Calculated properties

DFT-PBEsol predicts that rhombohedral Al2AgCu4 (space group R3m, No. 160) has a volume of the unit cell (hexagonal axes, Z = 3) of 279.5 Å³. DFT (r2SCAN) gives trigonal Ag6Hg3In2 (space group P-3, No. 147) a unit cell volume (22 atoms) of 451.0 Å³. r2SCAN+rVV10 predicts that Cs2Cd3SnAs4 (space group Ibam) has a volume of the unit cell of 1187 Å³ and a number of formula units Z of 4. r2SCAN+U gives Ba2Eu2Cu2Ti2O11 (space group P4/mmm) a volume of the unit cell of 238.8 Å³ and a number of formula units Z of 1. SevenNet-0 (machine-learned potential) predicts that tetragonal Hg2SnPbAs4 (space group I-42m, No. 121) has a unit cell volume of 498.9 Å³, a number of formula units Z of 2 and a volume per atom of 31.18 Å³. DFT-PBE gives V2Fe7Al3 (space group I4/mmm) a unit cell volume (Z = 2) of 276.5 Å³. DFT (r2SCAN) gives La3Cu4Zn7 (space group C2/m) a cell volume of 512.1 Å³, a number of formula units Z of 2 and a volume per atom of 18.29 Å³. vdW-DF2 predicts that tetragonal CsO2 has a unit cell volume (Z = 2) of 149.2 Å³ and a volume per atom of 24.86 Å³. rev-vdW-DF2 gives Ti4TeSSe6 (space group Pm) a cell volume of 270.3 Å³ and a number of formula units Z of 1. DFT-PBEsol predicts that orthorhombic CoAl7 (space group Pmmm, No. 47) has a volume of the unit cell (8 atoms) of 118.1 Å³. PET-OMat-S (machine-learned potential) gives hexagonal Ti4SiN3 (space group P6_3/mmc, No. 194) a unit-cell volume of 176.0 Å³, a number of atoms in the cell of 16 and a volume per atom of 11.00 Å³. AM05 gives Tl4As3Bi (space group Amm2) a unit cell volume (Z = 2) of 530.0 Å³. MACE-MPA-0 (machine-learned potential) gives ZnFeCr3AlSe8 (space group R3m) (remark: not the ground state) a unit cell volume (hexagonal axes, 42 atoms) of 890.0 Å³ and a volume per atom of 21.19 Å³. PET-OMat-S (machine-learned potential) predicts that In3GaO6 (space group R3) has a volume of the conventional unit cell (hexagonal axes) of 372.4 Å³ and a number of formula units Z of 3. DFT (r2SCAN) gives trigonal K2Li4UO6 (space group P-3m1, No. 164) a cell volume of 176.4 Å³, a number of formula units Z of 1 and a volume per atom of 13.57 Å³. DFT-PBEsol predicts that Fe2Co3Ga (space group P-3m1) has a unit cell volume (12 atoms) of 133.7 Å³ and a volume per atom of 11.14 Å³. DFT (r2SCAN) predicts that Ag2ZnGeS2Te2 (space group Fmm2) has a cell volume of 826.0 Å³, a number of atoms in the cell of 32 and a volume per atom of 25.81 Å³. DFT (r2SCAN) gives monoclinic Cs2RbKCl3F (space group Pm, No. 6) a volume of the unit cell of 280.6 Å³, a number of atoms in the cell of 8 and a volume per atom of 35.08 Å³. PET-MAD-S 1.6+D3(BJ) (machine-learned potential) gives monoclinic C8H4Cl2N2 (space group C2/c, No. 15) a cell volume of 769.4 Å³ and a number of formula units Z of 4. hybrid DFT (HSE06) predicts that TiReSn2S8 (space group C2/m) has a unit cell volume (Z = 2) of 531.0 Å³. DFT-PBE predicts that rutile HfO2 has a volume of the conventional unit cell of 76.14 Å³, a number of formula units Z of 2 and a volume per atom of 12.69 Å³. hybrid DFT (HSE06) predicts that trigonal RbCu3TeSe (space group P3m1, No. 156) has a unit cell volume (6 atoms) of 187.8 Å³. r2SCAN+D3(BJ) gives trigonal TiTaCSe2 (space group P3m1, No. 156) a volume of the unit cell of 83.60 Å³ and a number of atoms in the cell of 5. r2SCAN+rVV10 predicts that cubic Na6OTe2 (space group Fm-3m, No. 225) has a volume of the conventional unit cell (36 atoms) of 874.1 Å³. DFT (LDA) predicts that tetragonal MgSnZn2Te4 (space group I-4, No. 82) has a unit-cell volume of 506.1 Å³ and a number of atoms in the cell of 16. hybrid DFT (HSE06) predicts that monoclinic AuAg2Bi4 (space group C2/m, No. 12) has a volume of the unit cell of 369.0 Å³ and a number of atoms in the cell of 14. DFT (r2SCAN) predicts that Al4Sn3Ta3S20 (space group P1) has a cell volume V (Z = 2) of 1371 Å³. DFT (r2SCAN) gives Ba2Sr4Y3W6N18 (space group C2/m) a unit-cell volume of 953.7 Å³ and a number of formula units Z of 2. PET-OMat-S (machine-learned potential) gives ilmenite CdSnO3 (space group R-3, No. 148) a volume of the conventional unit cell (hexagonal axes) of 408.4 Å³ and a number of atoms in the cell of 30. DFT (r2SCAN) predicts that monoclinic NaBe2F5 (space group Cc, No. 9) has a volume of the conventional unit cell of 391.7 Å³ and a number of formula units Z of 4. r2SCANh predicts that Ba2Sn2AsP3 (space group Fmm2) has a conventional cell volume of 864.0 Å³ and a number of formula units Z of 4. DFT (r2SCAN) gives rhombohedral UTaC2 (space group R-3m, No. 166) a unit-cell volume (hexagonal axes) of 155.3 Å³ and a number of atoms in the cell of 12.